Computed values

Fe5Rh2Pt in I4/mmm, no. 139 by DFT (r2SCAN) → plasma frequency 5.28 eV, rms Fermi velocity 4.44 ×10⁵ m/s, resistivity times mean free path 10.8 ×10⁻¹⁶ Ω m², lowest plasma frequency 5.27 eV, highest plasma frequency 5.31 eV, resistivity times mean free path along best axis 10.2 ×10⁻¹⁶ Ω m²
CaCu3O(PO4)3 in P21/m by DFT (r2SCAN) → energy above hull 91 meV/atom, cohesive energy 4.87 eV/atom, density 3.87 g/cm³
Ga2Si2O7 in P21/c, no. 14 by Boltzmann equation in the hybrid HSE06 → share of the lattice thermal conductivity that is tunnelling between modes at 300 K by the Boltzmann equation in HSE06 3.61 %, ratio of the best direction's lattice thermal conductivity to the worst's at 300 K by the Boltzmann equation in HSE06 1.29, lattice thermal conductivity in its worst direction at 300 K by the Boltzmann equation in HSE06 8.56 W/(m K), mean width of the phonons, as a share of their frequency, at 300 K by the Boltzmann equation in HSE06 1.52 %, mean lattice thermal conductivity in HSE06 at 300 K 10.08 W/(m K)
CsCl-type ruthenium monosilicide in Pm-3m, no. 221, electrons by r2SCAN with spin–orbit coupling (remark: The undoped crystal's own electrons and holes change the coefficient by 10 μV/K or more up to 10²¹ per cm³ at 300 K, up to 10²¹ at 600 K and up to 10²¹ at 900 K, and the second set's often at heavier doping and lower temperature too. Those values hang on the overlap, and on giving electrons and holes the same relaxation time. HSE06 gives these bands no gap) → Seebeck coefficient at 900 K (doping 1e+18 per cm³) -9 μV/K, Seebeck coefficient at 900 K (doping 1e+19 per cm³) -9 μV/K, Seebeck coefficient at 900 K (doping 1e+20 per cm³) -9 μV/K, Seebeck coefficient at 900 K (doping 1e+21 per cm³) -9 μV/K
CaPd4Ga2Al in R-3m by PET-MAD-S 1.6 (machine-learned potential) → bulk modulus 86 GPa
AcGaHfO5 in C2/c by r2SCAN shifted to the HSE06 gap → refractive index at long wavelengths 1.91, electronic permittivity 3.66, refractive index at 589 nm 1.94, birefringence at long wavelengths 0.039, birefringence at 589 nm 0.040, Abbe number 47
GdLu3S6 in P21/m, no. 11 by DFT (r2SCAN) → electrons per atom (filled shells, S 3p) 4.7, band centre from the valence band top (filled shells, S 3p) -2.40 eV
Rh4AgGa5 in P4/mmm by DFT (r2SCAN) → colour CIELAB (L*) 78, colour CIELAB (a*) 2, colour CIELAB (b*) 7, colour CIELAB (C*) 7